Computed values

formula  symmetry  method  result
tetragonal Sc₄Y₃NaSi₃Te  P4/nmm, no. 129  DFT (r2SCAN)  theoretical density 3.96 g/cm^3; decomposition energy ΔEd (compound minus competing phases) 46 meV/atom; E_coh 4.60 eV atom⁻¹; total DOS at the Fermi energy 0.54 per eV per atom
Ti3IrC  Imma  DFT (r2SCAN)  electronic density of states N(EF) with SO coupling 0.64 per eV per atom; cohesive energy with SOC 6.43 eV atom⁻¹